Calculated properties

zinc-blende BeS (F-43m), +1.5% uniaxial strain along [111] by DFT (PBE) → calculated energy gap 3.1 eV [lab value: unstrained BeS (F-43m): band gap 5.5 eV]
Cs2AcSe2 (R-3m) by r²SCAN+rVV10 → calculated energy gap 0.0 eV